Simulation summary

monoclinic In2CaBa2As4 (space group C2/m), electrons in the conduction band / HSE06 + SOC / highest power factor over relaxation time (300 K): 7.0 ×10¹⁰ W/(m K² s) / highest power factor over relaxation time (600 K): 20 ×10¹⁰ W/(m K² s) / highest power factor over relaxation time (900 K): 31 ×10¹⁰ W/(m K² s)
tetragonal Ta2Si (space group I4/mcm) / r²SCAN, at 300 K with vibrations / volume at 300 K with vibrations by r2SCAN: 16.11 Å³ per atom